With r2SCAN+SOC, we obtain for negative charge carriers (e⁻) in InAl2N3 (space group Cmc21, no. 36) a maximum S²σ/τ at 300 K of 2.1 ×10¹⁰ W/(m K² s), a maximum S²σ/τ at 600 K of 5.8 ×10¹⁰ W/(m K² s) and a maximum S²σ/τ at 900 K of 10 ×10¹⁰ W/(m K² s).
Calculations on negative charge carriers (e⁻) in antiperovskite Ba3SnO (space group Pm-3m, no. 221) with r2SCAN+SOC (remark: The undoped crystal's own electrons and holes change the coefficient by 10 μV/K or more up to 10¹⁹ per cm³ at 300 K, up to 10²⁰ at 600 K and up to 10²⁰ at 900 K, and the second set's often at heavier doping and lower temperature too. Those values, of which some even have their sign reversed, hang on the overlap, and on giving electrons and holes the same relaxation time. r2SCAN can close a real gap. HSE06 gives these bands a gap of 0.04 eV) yield a max. power factor/τ (Seebeck magnitude ≥ 100 μV/K, T = 300 K) of 4.6 ×10¹⁰ W/(m K² s) and a max. power factor/τ (Seebeck magnitude ≥ 100 μV/K, T = 600 K) of 15 ×10¹⁰ W/(m K² s).
With HSE06+SOC, we obtain for negative charge carriers (e⁻) in Bi6MoO12 (space group R-3, no. 148) a max. power factor/τ (Seebeck magnitude ≥ 100 μV/K, T = 300 K) of 13 ×10¹⁰ W/(m K² s).
Calculations on negative charge carriers (e⁻) in ordered Sr0.75Ca0.25S (space group Cmmm, no. 65) with r2SCAN+SOC yield a maximum S²σ/τ at 300 K of 11 ×10¹⁰ W/(m K² s), a maximum S²σ/τ at 600 K of 29 ×10¹⁰ W/(m K² s) and a maximum S²σ/τ at 900 K of 55 ×10¹⁰ W/(m K² s).
With r2SCAN+SOC, we obtain for electrons in AgGaTeSe (space group Cc) (remark: The undoped crystal's own electrons and holes change the coefficient by 10 μV/K or more up to 10¹⁸ per cm³ at 900 K, and the second set's often at heavier doping and lower temperature too. Those values hang on the gap, and on giving electrons and holes the same relaxation time. r2SCAN usually makes a gap too narrow. HSE06 gives these bands a gap of 1.20 eV) a max. power factor/τ (Seebeck magnitude ≥ 100 μV/K, T = 900 K) of 5.6 ×10¹⁰ W/(m K² s).
With r2SCAN+SOC, we obtain for negative charge carriers (e⁻) in ordered Hg0.25Zn0.75S (space group Pmn21, no. 31) a maximum S²σ/τ at 300 K of 1.7 ×10¹⁰ W/(m K² s), a maximum S²σ/τ at 600 K of 4.5 ×10¹⁰ W/(m K² s) and a maximum S²σ/τ at 900 K of 8.0 ×10¹⁰ W/(m K² s).
With r2SCAN+SOC, we obtain for p-type carriers in LaInF6 (space group Fm-3m, no. 225) a maximum S²σ/τ at 300 K of 24 ×10¹⁰ W/(m K² s), a maximum S²σ/τ at 600 K of 31 ×10¹⁰ W/(m K² s) and a maximum S²σ/τ at 900 K of 33 ×10¹⁰ W/(m K² s).
With r2SCAN+SOC, we obtain for holes in Cd2GeP4 (space group Pnma) (remark: The undoped crystal's own electrons and holes change the coefficient by 10 μV/K or more up to 10¹⁸ per cm³ at 900 K, and the second set's often at heavier doping and lower temperature too. Those values hang on the gap, and on giving electrons and holes the same relaxation time. r2SCAN usually makes a gap too narrow. HSE06 gives these bands a gap of 1.26 eV) a maximum S²σ/τ at 300 K of 7.3 ×10¹⁰ W/(m K² s), a maximum S²σ/τ at 600 K of 21 ×10¹⁰ W/(m K² s) and a maximum S²σ/τ at 900 K of 37 ×10¹⁰ W/(m K² s).
Calculations on holes in Li3NdSb2 (space group P-3m1) with DFT-HSE06 yield a max. power factor/τ (Seebeck magnitude ≥ 100 μV/K, T = 300 K) of 3.8 ×10¹⁰ W/(m K² s), a max. power factor/τ (Seebeck magnitude ≥ 100 μV/K, T = 600 K) of 11 ×10¹⁰ W/(m K² s) and a max. power factor/τ (Seebeck magnitude ≥ 100 μV/K, T = 900 K) of 36 ×10¹⁰ W/(m K² s).
Calculations on negative charge carriers (e⁻) in monoclinic YNbO4 with r2SCAN+SOC yield a maximum S²σ/τ at 300 K of 18 ×10¹⁰ W/(m K² s), a maximum S²σ/τ at 600 K of 36 ×10¹⁰ W/(m K² s) and a maximum S²σ/τ at 900 K of 41 ×10¹⁰ W/(m K² s).
Calculations on negative charge carriers (e⁻) in PbS3 (space group P21/m, no. 11) with HSE06+SOC yield a maximum S²σ/τ at 300 K of 5.2 ×10¹⁰ W/(m K² s), a maximum S²σ/τ at 600 K of 14 ×10¹⁰ W/(m K² s) and a maximum S²σ/τ at 900 K of 22 ×10¹⁰ W/(m K² s).
Calculations on electrons in Ba2Pt3O8 (space group C2/m) with HSE06+SOC yield a maximum S²σ/τ at 300 K of 10 ×10¹⁰ W/(m K² s), a maximum S²σ/τ at 600 K of 14 ×10¹⁰ W/(m K² s) and a maximum S²σ/τ at 900 K of 14 ×10¹⁰ W/(m K² s).
Calculations on negative charge carriers (e⁻) in Hg2CdTeSe2 (space group Cmc21, no. 36) with HSE06+SOC yield a maximum S²σ/τ at 300 K of 0.69 ×10¹⁰ W/(m K² s), a maximum S²σ/τ at 600 K of 2.0 ×10¹⁰ W/(m K² s) and a maximum S²σ/τ at 900 K of 3.9 ×10¹⁰ W/(m K² s).
Calculations on p-type carriers in CaC4O4 (space group I41/amd, no. 141) with r2SCAN+SOC yield a maximum S²σ/τ at 300 K of 20 ×10¹⁰ W/(m K² s), a maximum S²σ/τ at 600 K of 20 ×10¹⁰ W/(m K² s) and a maximum S²σ/τ at 900 K of 17 ×10¹⁰ W/(m K² s).
Calculations on negative charge carriers (e⁻) in ZrTi2Ni9 (space group R-3m, no. 166) with HSE06+SOC yield a maximum S²σ/τ at 300 K of 0.32 ×10¹⁰ W/(m K² s) and a maximum S²σ/τ at 600 K of 0.093 ×10¹⁰ W/(m K² s).
With HSE06+SOC, we obtain for negative charge carriers (e⁻) in Ga4SnSb2Te (space group I-42m, no. 121) a max. power factor/τ (Seebeck magnitude ≥ 100 μV/K, T = 300 K) of 8.8 ×10¹⁰ W/(m K² s), a max. power factor/τ (Seebeck magnitude ≥ 100 μV/K, T = 600 K) of 36 ×10¹⁰ W/(m K² s) and a max. power factor/τ (Seebeck magnitude ≥ 100 μV/K, T = 900 K) of 74 ×10¹⁰ W/(m K² s).
Calculations on p-type carriers in chalcopyrite MgSnP2 with r2SCAN+SOC yield a max. power factor/τ (Seebeck magnitude ≥ 100 μV/K, T = 300 K) of 16 ×10¹⁰ W/(m K² s).
Calculations on negative charge carriers (e⁻) in Zr3Pt4Sb4 (space group I-42m, no. 121) with HSE06+SOC yield a maximum S²σ/τ at 300 K of 10 ×10¹⁰ W/(m K² s), a maximum S²σ/τ at 600 K of 34 ×10¹⁰ W/(m K² s) and a maximum S²σ/τ at 900 K of 58 ×10¹⁰ W/(m K² s).
With r2SCAN+SOC, we obtain for negative charge carriers (e⁻) in cubic double perovskite Ba2YNbO6 a maximum S²σ/τ at 300 K of 37 ×10¹⁰ W/(m K² s), a maximum S²σ/τ at 600 K of 72 ×10¹⁰ W/(m K² s) and a maximum S²σ/τ at 900 K of 100 ×10¹⁰ W/(m K² s).
With r2SCAN+SOC, we obtain for negative charge carriers (e⁻) in Ag2HgSiSe2S2 (space group C2, no. 5) (remark: The undoped crystal's own electrons and holes change the coefficient by 10 μV/K or more up to 10¹⁸ per cm³ at 900 K, and the second set's often at heavier doping and lower temperature too. Those values hang on the gap, and on giving electrons and holes the same relaxation time. r2SCAN usually makes a gap too narrow. HSE06 gives these bands a gap of 1.25 eV) a max. power factor/τ (Seebeck magnitude ≥ 100 μV/K, T = 300 K) of 1.6 ×10¹⁰ W/(m K² s), a max. power factor/τ (Seebeck magnitude ≥ 100 μV/K, T = 600 K) of 4.5 ×10¹⁰ W/(m K² s) and a max. power factor/τ (Seebeck magnitude ≥ 100 μV/K, T = 900 K) of 22 ×10¹⁰ W/(m K² s).
With r2SCAN+SOC, we obtain for p-type carriers in Ag2InGaTe4 (space group I-42m, no. 121) (remark: The undoped crystal's own electrons and holes change the coefficient by 10 μV/K or more up to 10¹⁸ per cm³ at 300 K, up to 10¹⁹ at 600 K and up to 10²⁰ at 900 K, and the second set's often at heavier doping and lower temperature too. Those values, of which some even have their sign reversed, hang on the gap, and on giving electrons and holes the same relaxation time. r2SCAN usually makes a gap too narrow. HSE06 gives these bands a gap of 0.43 eV) a max. power factor/τ (Seebeck magnitude ≥ 100 μV/K, T = 300 K) of 5.0 ×10¹⁰ W/(m K² s) and a max. power factor/τ (Seebeck magnitude ≥ 100 μV/K, T = 600 K) of 18 ×10¹⁰ W/(m K² s).
With r2SCAN+SOC, we obtain for holes in Ba2SrSnS4 (space group Imma) a maximum S²σ/τ at 300 K of 24 ×10¹⁰ W/(m K² s), a maximum S²σ/τ at 600 K of 43 ×10¹⁰ W/(m K² s) and a maximum S²σ/τ at 900 K of 45 ×10¹⁰ W/(m K² s).
Calculations on p-type carriers in TiRuRhAl (space group F-43m, no. 216) with HSE06+SOC yield a max. power factor/τ (Seebeck magnitude ≥ 100 μV/K, T = 300 K) of 8.9 ×10¹⁰ W/(m K² s).
Calculations on negative charge carriers (e⁻) in Mg2Pt3O8 (space group C2/m, no. 12) with r2SCAN+SOC yield a maximum S²σ/τ at 300 K of 26 ×10¹⁰ W/(m K² s), a maximum S²σ/τ at 600 K of 41 ×10¹⁰ W/(m K² s) and a maximum S²σ/τ at 900 K of 43 ×10¹⁰ W/(m K² s).